Calculated properties

Q: What does r2SCAN give for a (101̄0)-oriented surface of SrAl₂Ge₂ (P3̄m1) (terminated by Sr over AlGe)?
A: The work function φ is 2.3 eV.

Task: estimate the r2SCAN result for a (110)-oriented surface of CaNiPt (Imma) (terminated by a half layer of NiPt over Ca).
Answer: work function φ 3.4 eV

Task: estimate the r2SCAN result for the (011) surface of Co2CuGe2 (Pmma).
Answer: work function φ 4.8 eV

Task: estimate the r2SCAN result for a (010)-oriented surface of YC (C2/m) (3.5 Å film).
Answer: work function φ 2.7 eV

Q: What does r2SCAN give for the (10-10) surface of LaPt2B (P6222) (ending in Pt over La2B2)?
A: The work function φ is 3.0 eV.

Q: What does HISS give for a (112̄0)-oriented surface of Co₄ZnGa₃ (R3̄m) (10.0 Å film) (remark: doubtful: the cells may be in different spin or electronic states, so their differences needn't come from the stated change)?
A: The work function φ is 4.6 eV.

Q: What does r2SCAN give for a (100)-oriented surface of CuV₄S₈ (F4̄3m)?
A: The work function φ is 5.7 eV.

Task: estimate the LDA result for a (100)-oriented surface of SrMgPd₂Ga (I4̄m2) (4.2 Å film).
Answer: work function φ 3.4 eV

Q: What does r2SCAN give for the (001) surface of Ni2Pd3 (I4/mmm)?
A: The work function φ is 4.9 eV.

Q: What does r2SCAN give for the (100) surface of Mo4NiPt3 (Pmmn)?
A: The work function φ is 5.0 eV.

Task: estimate the PBEsol result for a (112̄2)-oriented surface of YNi₄B (P6/mmm) (no spin).
Answer: work function φ 4.1 eV

Q: What does r2SCAN give for a (110)-oriented surface of Ti₅Ga₂N (I4/mmm)?
A: The work function φ is 4.1 eV.